Crystal  Symmetry  Case  Functional  Remark  Result
β-silicon nitride  P6<sub>3</sub>/m, No. 176  germanium–hydrogen complex (Ge<sub>Si</sub>–H<sub>i</sub>)  PBE0  -  E<sub>b</sub> (energy cost of separating the pair) for (Ge<sub>Si</sub>–H<sub>i</sub>)<sup>+1</sup> from Ge<sub>Si</sub><sup>0</sup> + H<sub>i</sub><sup>+1</sup> 0.06 eV; E<sub>b</sub> (energy cost of separating the pair) for (Ge<sub>Si</sub>–H<sub>i</sub>)<sup>-1</sup> from Ge<sub>Si</sub><sup>0</sup> + H<sub>i</sub><sup>-1</sup> 0.69 eV
B3 aluminum arsenide  -  oxygen–tellurium complex (OAs–TeAs)  HSE06  the host may rearrange around O_As–Te_As(0)  E<sub>b</sub> (energy cost of separating the pair) for (O<sub>As</sub>–Te<sub>As</sub>)<sup>0</sup> from O<sub>As</sub><sup>-1</sup> + Te<sub>As</sub><sup>+1</sup> 0.87 eV
diamond cubic Si  Fd-3m  S on Si's site next to interstitial C  HSE06  S_Si–C_i(0) can rearrange into a lower defect; S_Si–C_i(0) has rearranged away from the named sites; S_Si–C_i can rearrange into a lower defect  E<sub>b</sub> (energy cost of separating the pair) for E<sub>F</sub> at midgap 2.41 eV; E<sub>b</sub> (energy cost of separating the pair) for E<sub>F</sub> at the CBM 2.62 eV; E<sub>b</sub> (energy cost of separating the pair) for neutral pair from neutral constituents 2.75 eV
monoclinic gallium oxide  -  nitrogen–vacancy complex (NO–VGa)  HSE06  N_O–v_Ga(-4) may not be converged; N_O–v_Ga can rearrange into a lower defect; v_Ga can rearrange into a lower defect  E<sub>b</sub> (energy cost of separating the pair) for E<sub>F</sub> at the CBM -1.23 eV
cubic diamond (carbon)  -  aluminum–arsenic complex (AlC–AsC)  HSE06  -  E<sub>b</sub> (energy cost of separating the pair) for E<sub>F</sub> at the VBM 0.30 eV; E<sub>b</sub> (energy cost of separating the pair) for E<sub>F</sub> at midgap -0.36 eV; E<sub>b</sub> (energy cost of separating the pair) for E<sub>F</sub> at the CBM -0.57 eV; E<sub>b</sub> (energy cost of separating the pair) for neutral pair from neutral constituents 3.86 eV
3C-silicon carbide  -  oxygen–vacancy complex (OC–VC)  HSE06  -  E<sub>b</sub> (energy cost of separating the pair) for (O<sub>C</sub>–V<sub>C</sub>)<sup>+4</sup> from O<sub>C</sub><sup>+2</sup> + V<sub>C</sub><sup>+2</sup> -1.61 eV; E<sub>b</sub> (energy cost of separating the pair) for (O<sub>C</sub>–V<sub>C</sub>)<sup>+3</sup> from O<sub>C</sub><sup>+2</sup> + V<sub>C</sub><sup>+1</sup> -0.17 eV; E<sub>b</sub> (energy cost of separating the pair) for (O<sub>C</sub>–V<sub>C</sub>)<sup>+2</sup> from O<sub>C</sub><sup>+2</sup> + V<sub>C</sub><sup>0</sup> 1.25 eV; E<sub>b</sub> (energy cost of separating the pair) for (O<sub>C</sub>–V<sub>C</sub>)<sup>+1</sup> from O<sub>C</sub><sup>+1</sup> + V<sub>C</sub><sup>0</sup> 1.76 eV; E<sub>b</sub> (energy cost of separating the pair) for (O<sub>C</sub>–V<sub>C</sub>)<sup>0</sup> from O<sub>C</sub><sup>0</sup> + V<sub>C</sub><sup>0</sup> 2.16 eV
bixbyite In2O3  Ia-3  C on O's site next to Si on In's site  HSE06  the host may rearrange around C_O–Si_In(+7); C_O–Si_In(+7) may not be converged; C_O(+6) may not be converged  E<sub>b</sub> (energy cost of separating the pair) for (C<sub>O</sub>–Si<sub>In</sub>)<sup>+7</sup> from C<sub>O</sub><sup>+6</sup> + Si<sub>In</sub><sup>+1</sup> -0.20 eV
monoclinic ZrO2  P21/c  Ga on Zr's site next to Ti on Zr's site  PBE0  the host may rearrange around Ga_Zr–Ti_Zr(+2); the host may rearrange around Ga_Zr(+1); a level of Ga_Zr–Ti_Zr may be missing  E<sub>b</sub> (energy cost of separating the pair) for (Ga<sub>Zr</sub>–Ti<sub>Zr</sub>)<sup>+2</sup> from Ga<sub>Zr</sub><sup>+1</sup> + Ti<sub>Zr</sub><sup>+1</sup> 0.22 eV